First-principles data

r²SCAN predicts that InGaB2N4 in I-42m (at 4.5 GPa) has a cell parameter a of 4.060 Å, a length of lattice vector c of 8.795 Å, a crystal density of 6.006 g cm⁻³, an avg. NN distance rNN of 1.739 Å, a minimum first-shell distance around In of 2.056 Å and a first-shell In bond distance (max.) of 2.056 Å.

HSE predicts that orthorhombic SnMnAg2Te4 in Pmn21 has a calculated direct gap Eg^dir of 0.96 eV and a calculated band gap including spin-orbit coupling of 0.84 eV.

r²SCAN gives cubic Zn4ZrMg in F-43m a V/N of 16.3 Å³/atom.

HSE predicts that SrNiSn3 in I4mm has a calculated energy band gap of 0.00 eV. In the lab, it shows a band gap of 0 eV (a metal, no gap).